First-principles data

compound, symmetry, theory, result
Pt3Ta4, "P6/mmm, No. 191", MACE-MPA-0 (machine-learned potential), conventional cell volume 117.5 Å³; number of atoms in the cell 7
Cl4NRe, "I4, No. 79", rVV10, cell volume (12 atoms) 271.5 Å³; volume per atom 22.62 Å³
I3Sc, "P-31m, No. 162", PBE+D3(BJ), unit cell volume 295.6 Å³; number of formula units Z 2; volume per atom 36.95 Å³
BaAg2SiSe2Te2, C2, r2SCAN+D3(BJ)-ATM, cell volume V 458.5 Å³; number of atoms in the cell 16
GeNi4P3Sr2, "Amm2, No. 38", DFT-r2SCAN, cell volume 338.8 Å³; number of formula units Z 2
Gd3S7Sc2, "C2/m, No. 12", DFT-r2SCAN, volume of the conventional unit cell (24 atoms) 519.4 Å³; volume per atom 21.64 Å³
LiCu2SbS4, I-42m, SevenNet-0 (machine-learned potential), unit-cell volume 326.8 Å³; number of atoms in the cell 16
N5Nb2Ta2Ti, "I4/mmm, No. 139", DFT-r2SCAN, unit-cell volume 209.4 Å³; number of atoms in the cell 20; volume per atom 10.47 Å³